DFT results

* ilmenite CdSnO3 [R-3], +0.75% uniaxial strain along [11-20]: PBEsol (remark: doubtful) ε_∞ (isotropic average) 5.022, directionally averaged long-wavelength refractive index 2.241
* Zn3AsI3 [Pm]: r2SCAN+rVV10 Bader partial charge averaged over Zn sites 0.69 e, Bader partial charge averaged over As sites -0.76 e, Bader partial charge averaged over I sites -0.44 e
* Li6O(PO4)Br [F-43m, cubic]: r2SCAN energy above the hull (EAH) 0.0 meV per atom, cohesive energy per atom 4.50 eV per atom, volumetric mass density 2.73 g/cm³
* HfZr3O8 [Pm, monoclinic]: PBEsol (remark: doubtful: two programs disagree under PBEsol) formation energy per atom -3.46 eV per atom